Calculated properties

r2SCAN+SOC run on hexagonal HfC2 (P6/mmm, hexagonal) finished: unit cell volume (3 atoms) = 29.00 Å³
MS-PBEl run on orthorhombic In3AlSb2As2 (Amm2, orthorhombic) finished: unit cell volume = 491.4 Å³, number of formula units Z = 2
r2SCAN+D3(BJ) run on orthorhombic BSF (Amm2, orthorhombic) (remark: doubtful: two programs disagree under rev-vdW-DF2) finished: unit cell volume = 101.4 Å³, number of formula units Z = 2, volume per atom = 16.90 Å³
PET-OMat-S (machine-learned potential) run on trigonal Pt2NiSi2 (P3m1, trigonal) finished: unit cell volume = 158.2 Å³, number of atoms in the cell = 10
MACE-MPA-0 (machine-learned potential) run on orthorhombic BiTaO4 (Cmmm, orthorhombic) finished: unit cell volume (12 atoms) = 174.7 Å³
HSE06+D3 run on monoclinic Sr2SOCl2 (C2, monoclinic) finished: unit cell volume = 295.6 Å³, number of atoms in the cell = 12, volume per atom = 24.63 Å³
DFT (PBEsol) run on tetragonal ordered Y2Co2In0.5Ga0.5 (P4/m, tetragonal) finished: unit cell volume (10 atoms) = 184.1 Å³
DFT (r2SCAN) run on monoclinic La3Ru2Ga2 (P21/m, monoclinic) finished: unit cell volume (42 atoms) = 987.0 Å³
hybrid DFT (HSE06) run on TlCdO2Cl (C2/m) finished: unit cell volume (Z = 4) = 367.8 Å³
DFT (LDA) run on cubic LaMg2 (Fd-3m, cubic) finished: unit cell volume (Z = 8) = 628.3 Å³
DFT (r2SCAN) run on cubic Pt2Al (Fm-3m, cubic) finished: unit cell volume (Z = 4) = 192.8 Å³
DFT (r2SCAN) run on cubic MgCuP (F-43m, cubic) finished: unit cell volume (Z = 4) = 194.8 Å³
PET-MAD-S 1.6 (machine-learned potential) run on monoclinic Al4P2SbAs (Pm, monoclinic) finished: unit cell volume = 186.0 Å³, number of formula units Z = 1
GFN1-xTB (tight binding) run on monoclinic InGa3P3As (Pm, monoclinic) finished: unit cell volume = 186.9 Å³, number of formula units Z = 1
DFT (PBEsol) run on hexagonal Ag5In (P-62m, hexagonal) finished: unit cell volume = 104.0 Å³, number of formula units Z = 1
PET-OMAD-S (machine-learned potential) run on rhombohedral Hg4CdSeTe4 (R3m, rhombohedral) finished: unit cell volume (hexagonal axes) = 1002 Å³, number of formula units Z = 3
DFT (PBEsol) run on monoclinic Ca6SeTeS4 (C2, monoclinic) finished: unit cell volume (24 atoms) = 584.5 Å³, volume per atom = 24.35 Å³
DFT (PBE) run on Sc3InN4 (C2/m) finished: unit cell volume = 379.8 Å³, number of formula units Z = 4, volume per atom = 11.87 Å³
EAM (force field) run on D03 Cu3Al finished: unit cell volume (Z = 4) = 180.1 Å³
PET-OMat-S (machine-learned potential) run on cubic Cr2AuSe4 (Fd-3m, cubic) finished: unit cell volume = 1210 Å³, number of atoms in the cell = 56
r2SCAN+rVV10 run on monoclinic In2SnI2Br2 (C2/m, monoclinic) finished: unit cell volume = 510.2 Å³, number of formula units Z = 2
MACE-MPA-0 (machine-learned potential) run on orthorhombic Sr4IrRuO8 (Cmmm, orthorhombic) finished: unit cell volume (Z = 2) = 396.4 Å³, volume per atom = 14.16 Å³
EAM (force field) run on rhombohedral Ag2Co3 (R-3m, rhombohedral) finished: unit cell volume (hexagonal axes, 15 atoms) = 205.3 Å³
mBEEF run on tetragonal MgTaCu2 (P4/mmm, tetragonal) finished: unit cell volume = 58.62 Å³, number of atoms in the cell = 4